First-principles data

* Ba$_{2}$Sn (space group Pnma), at a temperature of 300 K: r2SCAN lattice thermal conductivity (a) 0.75 W/(m K), lattice thermal conductivity (b) 0.80 W/(m K), lattice thermal conductivity (c) 0.82 W/(m K)
* a-Fe$_{67}$B$_{17}$P$_{16}$: r2SCAN (remark: a learned potential made the glass) density 6.86 g/cm³
* 1T-S$_{2}$Ti (space group P$\bar{3}$m1), [1$\bar{1}$00], [11$\bar{2}$0] shear strain component = +3%: HSE06+D3(BJ) (remark: doubtful) calculated band gap 0.5 eV [experimental value: unstrained S2Ti (CdI2 type, P-3m1): band gap 0.3 eV (single crystal)]
* NiS$_{6}$Ti$_{3}$ (space group R$\bar{3}$): r2SCAN density 3.81 g/cm³, energy above competing phases -2 meV/atom, cohesive energy 5.04 eV/atom, states at Fermi level 0.43 per eV per atom
* C16H14Cl2N2O2 (space group P-1): r2SCAN+rVV10 electrons per atom (filled shells, C 2p) 2.7, band centre from the valence band top (filled shells, C 2p) -5.20 eV, electrons per atom (filled shells, H 1s) 0.6, band centre from the valence band top (filled shells, H 1s) -5.90 eV, electrons per atom (filled shells, O 2p) 4.6, band centre from the valence band top (filled shells, O 2p) -4.98 eV
* LaO$_{12}$Y$_{7}$ (space group C2/c), Ni$_\text{Y}$, 8f site, fractional coordinates 0.22, 0.25, 0.72: HSE06 transition level above valence band (-2/-3) 4.87 eV, transition level below conduction band (-2/-3) 0.70 eV
* cubic CaF$_{6}$Zr: r2SCAN shifted to the HSE06 gap onset of direct absorption at 10 per μm 9.72 eV, direct absorption at 589 nm 0.00 per μm, efficiency of an ideal solar cell 0.5 μm thick by direct absorption 0.0 %
* B$_{2}$GdLi$_{3}$O$_{6}$ (space group P2$_{1}$/c): r2SCAN bulk over shear modulus 1.99, longitudinal sound speed 6.06 km/s, transverse sound speed 3.32 km/s, mean sound speed 3.70 km/s, Debye temperature 505 K, minimum lattice thermal conductivity 1.5 W/(m K)
* CaGaGeIr$_{2}$ (space group P4/nmm): r2SCAN nearest neighbours (Ir–Ge) 2.44 Å, nearest neighbours (Ir–Ga) 2.52 Å, nearest neighbours (Ca–Ir) 3.17 Å
* tetragonal Bi₂SnGaAl (space group P4/mmm), (2+2) SL: MS-PBEl density of states within about 0.4 eV of the Fermi level 0.515 states/eV per atom
* CdSbSe$_{3}$ (space group R$\bar{3}$): LDA elastic constant C33 32.16 GPa, elastic constant C44 7.58 GPa, Poisson's ratio (Hill average) 0.302
* Ag$_{5}$Ca$_{4}$Zn$_{2}$ (space group P2/m): r2SCAN electrons per atom (filled shells, Ag 4d) 9.9, band centre from the Fermi level (filled shells, Ag 4d) -5.10 eV, electrons per atom (filled shells, Zn 3d) 10, band centre from the Fermi level (filled shells, Zn 3d) -7.57 eV